Calculated properties

formula, symmetry, case, theory, remark, result, lab value
cubic Heusler Ni2MnGa, -, -, r2SCAN meta-GGA, -, wavelength (dip in reflectance) 410 nm; reflectance (dip in reflectance) 33 %, -
Mn2P3O10, P-1, -, r2SCAN+U, -, elastic constant (C45) 13.3 GPa; elastic constant (C46) 1.4 GPa; elastic constant (C56) -4.6 GPa, -
Ag2MgGeTe4, I-4, -, r2SCAN meta-GGA, -, volume 32 Å³/atom, -
zinc-blende GaAs, F-43m, Mg on Ga's site next to Si on Ga's site, HSE06 hybrid DFT, -, binding energy (positive if they attract) (Mg_Ga(-1) + Si_Ga(+1) → Mg_Ga–Si_Ga(0)) 0.32 eV, -
MgCu2 intermetallic, Fd-3m, -, r2SCAN meta-GGA, -, plasma energy 7.7 eV; root mean square Fermi speed 0.93 ×10⁶ m/s; states of both spins at Fermi level 0.37 per eV per atom; electron phonon coupling lambda 0.25; transport electron phonon coupling 0.24; phonon energy below which half of the transport coupling lies 18 meV, -
cobalt tin boride Co6Sn2B, Fm-3m, -, r2SCAN meta-GGA, -, computed band gap 0.0 eV, -
PdPtCuIn, I-4m2, -, r2SCAN meta-GGA, -, absorption of a small sphere in water (400 to 700 nm) 21 μm²/μm³; absorption of a small sphere in water (700 to 1350 nm) 5.4 μm²/μm³, -
P4/mmm FePd(001) on R3m BaTiO3(11-20), -, -, r2SCAN+rVV10 with HSE06 band edges, this method failed a lab check: a barrier's change between two metals on one substrate, electron barrier 0.27 eV; hole barrier 3.40 eV, -
Dy₃AgGeS₇, "P6₃, #173", "dysprosium on the germanium site, in the growth that favours it most", r2SCAN with HSE06 band edges, further charges may be stable, formation energy with Fermi level at valence band top (charge +3) 3.36 eV; formation energy with Fermi level at valence band top (charge +2) 3.00 eV; formation energy with Fermi level at valence band top (charge +1) 2.73 eV; formation energy with Fermi level at valence band top (charge -1) 3.46 eV, -
scheelite-type lutetium vanadate, -, conduction electrons, HSE06+SOC, -, Seebeck coefficient at 300 K (doping 1e+18 per cm³) -614 μV/K; Seebeck coefficient at 300 K (doping 1e+19 per cm³) -416 μV/K; Seebeck coefficient at 300 K (doping 1e+20 per cm³) -225 μV/K; Seebeck coefficient at 300 K (doping 1e+21 per cm³) -81 μV/K, -
InGa3O6, P-1, -, r2SCAN meta-GGA, -, computed band gap 2.6 eV, (In0.25Ga0.75)2O3 (alloy): band gap = 4.55 eV (PLD film)
HgNi intermetallic, Pm-3m, -2.25% biaxial strain in the (001) plane, HSE06 hybrid DFT, -, lowest optical phonon at the zone centre (negative if imaginary) 173.2 cm⁻¹, -
Ge2TaNbS4, P-6m2, -, r2SCAN meta-GGA, -, bulk modulus 77 GPa, -
Fe3Co2Ir intermetallic, Cmmm, -, r2SCAN meta-GGA, -, magnetisation 2.22 T; spin polarisation at Fermi level -55 %, -
strontium cadmium chloride SrCd3Cl8, R-3m, -, r2SCAN+rVV10, -, energy above hull 48 meV/atom; cohesive energy 3.13 eV/atom; density 3.74 g/cm³, -
cobalt zinc oxide CoZnO2, Pc, "F dopant on an O site (FO) (next to 3 Co and 1 Zn), 1 in 16", r2SCAN meta-GGA, -, largest spin moment on one atom 2.377 μB, -
barium palladium zinc arsenide Ba2Pd4ZnAs3, P-4m2, -, r2SCAN meta-GGA, -, nearest neighbours (Pd–As) 2.56 Å; nearest neighbours (Pd–Zn) 2.56 Å; nearest neighbours (Ba–Pd) 3.41 Å, -
In7AlSb8, F-43m, holes, HSE06+SOC, -, Seebeck coefficient at 900 K (doping 1e+18 per cm³) 0 μV/K; Seebeck coefficient at 900 K (doping 1e+19 per cm³) 341 μV/K; Seebeck coefficient at 900 K (doping 1e+20 per cm³) 184 μV/K; Seebeck coefficient at 900 K (doping 1e+21 per cm³) 61 μV/K, -
beta-BiI, C2/m, -, r2SCAN+rVV10, -, "electrons per atom (filled shells, Bi 6s) 1.9; band centre from the valence band top (filled shells, Bi 6s) -10.33 eV; electrons per atom (filled shells, Bi 6p) 2.8; electrons per atom (filled shells, I 5p) 5.2; band centre from the valence band top (filled shells, I 5p) -2.59 eV", -
Pd4AuIn intermetallic, P-1, -, r2SCAN meta-GGA, -, volume 16 Å³/atom, -
Na2PdP2O7, C2/c, -, r2SCAN meta-GGA, -, elastic constant (C44) 40.4 GPa; elastic constant (C55) 25.9 GPa; elastic constant (C66) 24.8 GPa; elastic constant (C15) 10.2 GPa; elastic constant (C25) -2.0 GPa; elastic constant (C35) 26.9 GPa, -
Ni3Bi, I4/mmm, -, DFT (PBEsol), -, lowest optical phonon at the zone centre (negative if imaginary) 112.9 cm⁻¹, -
sodium chromium vanadium oxide Na4Cr3VO8, R-3m, -, HSE06 hybrid DFT, -, sizes of the largest moments within atomic spheres (Cr) 2.48 μB; sizes of the largest moments within atomic spheres (V) 1.54 μB, -
PbAg2Se2, P-3m1, -, r2SCAN meta-GGA, -, density 7.829 g/cm³; mean distance to the nearest neighbour 2.809 Å; lattice constant a 4.401 Å; lattice constant c 7.346 Å; mean distance from the Pb site to its 6 nearest neighbours 3.085 Å, -
niobium manganese silicide Nb2Mn3Si, P63/mmc, -, r2SCAN meta-GGA, "metallic, and in good metals electrons carry most of the heat", bulk over shear modulus 1.60; longitudinal sound speed 6.56 km/s; transverse sound speed 3.83 km/s; mean sound speed 4.25 km/s; Debye temperature 529 K; minimum lattice thermal conductivity 1.4 W/(m K), -
Li8SiO6 (octalithium silicate), P63cm, at 600 K, r2SCAN meta-GGA, -, cubic forces at classical thermal displacements percent of harmonic 27; four phonon percent of heat carrying phonons scattering 8; tunnelling percent of conductivity 27, -
MnAu6Ag2 intermetallic, C2/m, "(100) surface, 8.6 Å film", r2SCAN+rVV10, -, net magnetic moment 0.5 μB/atom, -
Heusler Rh2MnSi, -, -, r2SCAN meta-GGA, -, bulk modulus 229 GPa, -
thallium tungsten fluoride Tl2WF6, P21/c, -, r2SCAN+U, -, field gradient Vzz (Tl) -5.95 ×10²¹ V/m²; field gradient's asymmetry (Tl) 0.54; field gradient Vzz (W) -21.6 ×10²¹ V/m²; field gradient's asymmetry (W) 0.10, -
cadmium zinc oxide CdZn4O5, R3m, +2% biaxial strain in the (0001) plane, DD-r2SCANH, -, computed smallest direct gap 2.255 eV, -
indium aluminum oxide InAlO3, Pnma, "(100) surface, 10.5 Å film", WC, -, computed band gap 1.8 eV, -
Ba2CaBi2, Cmc21, at 600 K, r2SCAN+rVV10, -, cubic forces at classical thermal displacements percent of harmonic 27; four phonon percent of heat carrying phonons scattering 13; tunnelling percent of conductivity 15, -